crystal & space group & system & theory & remark & result \\
\hline
CoRuZnSn & F-43m & - & r2SCAN meta-GGA & metallic, and in good metals electrons carry most of the heat & ratio of bulk modulus to shear modulus 2.11; longitudinal sound velocity vL 5.16 km s⁻¹; transverse speed of sound 2.78 km s⁻¹; mean sound speed 3.10 km s⁻¹; Debye temperature 380 K; minimal lattice thermal conductivity (k_min) 1.0 W/mK \\
Ba2ZnSbS5 & Cmc2_1 & - & r²SCAN+rVV10 & - & DOS at the Fermi level 0.31 per eV per atom \\
iodosyl sulfate (SI2O6) & C2/c & interstitial O & HSE06 hybrid DFT & - & (+/0) donor level above the valence band 0.42 eV; (+/0) donor level below the conduction band 2.66 eV; (0/2−) transition level above the valence band 2.51 eV; (0/2−) transition level below the conduction band 0.57 eV \\
calcite-type magnesium carbonate & - & vacancy on the O sublattice & r²SCAN with HSE06 band edges & - & spectral width of the emission at T = 300 K (e⁻ capture, initial q = +1) 1.11 eV \\
YZr4S8 & R-3m & - & r2SCAN meta-GGA & - & imaginary part of the interband dielectric function at 0.5 eV 9.6; imaginary part of the interband dielectric function at 0.75 eV 7.1; imaginary part of the interband dielectric function at 1 eV 1.6; imaginary part of the interband dielectric function at 1.25 eV 0.61; imaginary part of the interband dielectric function at 1.5 eV 0.45; imaginary part of the interband dielectric function at 2 eV 0.44 \\
CaPt4Ge2 & P4_2/mnm & - & r2SCAN meta-GGA & - & bare conduction-electron plasma energy Ep 4.02 eV; minimum unscreened plasma energy over polarizations 3.17 eV; position of the lowest plasmon resonance 14.42 eV; quasi-static Q_LSPR (−ε1/ε2) at 633 nm 0.12; absorptance averaged over the solar spectrum in the opaque limit 41 %; visible light transmittance of a 10 nm film 22 % \\
V2O5 & Cmcm & - & G0W0 from r²SCAN & - & computed lowest direct G₀W₀ quasiparticle gap including SOC 3.26 eV; computed G₀W₀+SOC gap difference Eg(direct) − Eg(fundamental) 0.31 eV \\
TmRh2Ge2 & I4/mmm & (103) surface & r2SCAN meta-GGA & - & surface energy 1.30 J/m2 \\